DFT results

formula, symmetry, method, remark, result
InAg3Sb2, I4/mmm, r2SCAN meta-GGA, -, volume of the unit cell (Z = 2) 287.0 Å³
BaSr2BN3, P4/mmm, MACE-MPA-0 (machine-learned potential), -, cell volume 134.4 Å³; number of atoms in the cell 7; volume per atom 19.20 Å³
Hg2Mg2SSe3, P3m1, MACE-MPA-0 (machine-learned potential), -, volume of the conventional unit cell (8 atoms) 224.8 Å³
MgZr2Fe2, P4/mbm, r2SCAN meta-GGA, -, cell volume (Z = 2) 182.4 Å³; volume per atom 18.24 Å³
scheelite-type BaWO4, I41/a, optB88-vdW, -, conventional cell volume (24 atoms) 402.3 Å³
HgO, P6_3mc, r2SCAN meta-GGA, doubtful: two programs disagree under PBEsol, unit-cell volume 140.9 Å³; number of formula units Z 4
In2O3, R-3, DFT (PBEsol), -, unit cell volume (hexagonal axes) 404.5 Å³; number of atoms in the cell 30
Ba3Sr4O7, Immm, HSE06 hybrid DFT, -, conventional cell volume 528.9 Å³; number of atoms in the cell 28
ilmenite-type ZnSiO3, R-3, PBEsol+D3(BJ), -, "unit cell volume (hexagonal axes, Z = 6) 266.2 Å³"
Mo6C5, C2/m, DFT-LDA, -, volume of the conventional unit cell (22 atoms) 238.8 Å³
Sn2GaSb, I-42m, r2SCAN+rVV10, -, cell volume 3036 Å³; number of atoms in the cell 96
AlPt2Y, P6_3/mmc, MACE-MPA-0 (machine-learned potential), -, conventional cell volume (8 atoms) 153.0 Å³; volume per atom 19.13 Å³
NiPS3, C2/m, r2SCAN meta-GGA, -, volume of the conventional unit cell (20 atoms) 389.4 Å³
InCoNi, P6_3/mmc, DFT (PBE), -, unit-cell volume (Z = 2) 84.70 Å³
NaKCsI3, C2/m, r2SCAN meta-GGA, -, conventional cell volume 1079 Å³; number of formula units Z 4; volume per atom 44.97 Å³
GeSnSeTe, P-6m2, r2SCAN+rVV10, -, conventional cell volume 274.6 Å³; number of formula units Z 2
Ir3Fe, P6_3/mmc, r2SCAN meta-GGA, not the ground state; doubtful, cell volume (Z = 2) 110.7 Å³
RuCr4C4, R3m, r2SCAN meta-GGA, -, volume of the unit cell (hexagonal axes) 240.8 Å³; number of atoms in the cell 27; volume per atom 8.920 Å³
Ta6C5N, Amm2, PET-MAD-S 1.6 (machine-learned potential), -, volume of the unit cell (Z = 2) 289.4 Å³
LaNi5P3, Cmcm, r2SCAN meta-GGA, -, unit cell volume 481.3 Å³; number of formula units Z 4
BaMn3O4, Ama2, r2SCAN+U, -, unit cell volume (Z = 4) 495.0 Å³
PdHfSi, F-43m, DFT (PBEsol), -, conventional cell volume (Z = 4) 215.9 Å³
Hf3Si2, P63/mmc, DFT (PBE), -, cell volume (Z = 2) 216.8 Å³
GeBi3SbTe7, P3m1, rVV10, -, volume of the unit cell 412.1 Å³; number of atoms in the cell 12; volume per atom 34.34 Å³
Cd5HgS4Te2, R3, r2SCAN meta-GGA, -, cell volume (hexagonal axes) 1027 Å³; number of formula units Z 3
CrGeAl2, I4/mmm, r2SCAN meta-GGA, -, unit cell volume (Z = 2) 120.3 Å³
W2Cr2O9, P2_1/c, r2SCAN meta-GGA, -, cell volume (26 atoms) 295.6 Å³; volume per atom 11.37 Å³
TaLuSr2O6, P2_1/m, r2SCAN meta-GGA, -, unit cell volume (Z = 2) 276.0 Å³; volume per atom 13.80 Å³
NiAs-type SnPt, P6_3/mmc, LAK, -, volume of the conventional unit cell 84.35 Å³; number of atoms in the cell 4; volume per atom 21.09 Å³
LaAgPb, P63mc, DFT (PBEsol), -, volume of the conventional unit cell 158.8 Å³; number of atoms in the cell 6
WZ GaAs, -, r2SCAN-L, -, volume of the conventional unit cell 91.26 Å³; number of atoms in the cell 4
Au, Im-3m, DFT (PBEsol), -, cell volume V (2 atoms) 34.07 Å³